Ca6Ag2Al (Immm) by DFT (r2SCAN) -> magnetic moment 0.00 μB/formula unit
Ga2BiSb (I-42d) by HSE06+D3 -> magnetic moment 0.00 μB/formula unit
NaPrTe2 (Fd-3m) by DFT-PBE (remark: 4f moments left out) -> magnetic moment 0.00 μB/formula unit
TaCrN2 (P4/mmm) by optB86b-vdW (remark: another spin order may be lower) -> magnetic moment 2.29 μB/formula unit
Ag2MnCl4 (Cmmm) by r2SCAN+U+rVV10 (remark: the magnetic order is undecided) -> magnetic moment 0.00 μB/formula unit
Ru2MnIn (I4/mmm) by DFT (r2SCAN) (remark: the magnetic order is undecided) -> magnetic moment 3.55 μB/formula unit
CaPbLu2O5 (Cmcm) by DFT (r2SCAN) -> magnetic moment 0.00 μB/formula unit
Fe3Te4 (R-3) by DFT (r2SCAN) -> magnetic moment 7.18 μB/formula unit
Hf3Fe2Ga6 (Pmmn) by DFT (r2SCAN) -> magnetic moment 0.00 μB/formula unit
MgCo3O(PO4)3 (P-1) by r2SCAN+U -> magnetic moment 0.00 μB/formula unit
GaNb3N6 (Amm2) by DFT (r2SCAN) -> magnetic moment 0.00 μB/formula unit
Ta2Fe3Ru (P63/mmc) by DFT (r2SCAN) -> magnetic moment 0.00 μB/formula unit
FeCoPdNi (Pmmm) by revPBE (remark: another spin order may be lower) -> magnetic moment 5.54 μB/formula unit
MnSiN2 (Pna21) by DFT (r2SCAN) -> magnetic moment 0.00 μB/formula unit
DyNi4As2 (P42/mnm) by DFT (r2SCAN) (remark: 4f moments left out) -> magnetic moment 0.00 μB/formula unit
NbS2Cl2 (C2/m) by optB86b-vdW -> magnetic moment 0.00 μB/formula unit
CaCo4O8 (C2/m) by r2SCAN+U -> magnetic moment 0.00 μB/formula unit
BaMn2In2 (I4/mmm) by HSEsol -> magnetic moment 0.00 μB/formula unit
KMnW2O8 (P-1) by r2SCAN+U -> magnetic moment 0.00 μB/formula unit
AgZn2AlSe4 (I-4) by r2SCAN+rVV10 -> magnetic moment 0.00 μB/formula unit
ScFe6Ga6 (Immm) by DFT (LDA) -> magnetic moment 9.35 μB/formula unit
K3LaF6 (P21/c) by DFT (r2SCAN) -> magnetic moment 0.00 μB/formula unit
Co4Pt (I4/m) by hybrid DFT (HSE06) -> magnetic moment 8.54 μB/formula unit
TaNb2WS8 (Imm2) by rev-vdW-DF2 -> magnetic moment 0.00 μB/formula unit
Ba3IrSi3N3 (P63/m) by DFT (LDA) -> magnetic moment 0.00 μB/formula unit
Ca3Ni8Ga (R3m) by DFT (r2SCAN) -> magnetic moment 1.23 μB/formula unit
Cr2TaMoC4 (P2/m) by r2SCAN+rVV10 (remark: another spin order may be lower) -> magnetic moment 3.93 μB/formula unit
CsAgMnF6 (F-43m) by r2SCAN+U -> magnetic moment 0.00 μB/formula unit
CaMg3Ni2H8 (P-1) by DFT (r2SCAN) -> magnetic moment 0.00 μB/formula unit
WMn2Al (Fm-3m) by PW91 -> magnetic moment 0.88 μB/formula unit
Sm3CoGa2 (Pnma) by DFT (r2SCAN) (remark: 4f moments left out) -> magnetic moment 0.00 μB/formula unit
SbTe2 (C2/m) by optB86b-vdW -> magnetic moment 0.00 μB/formula unit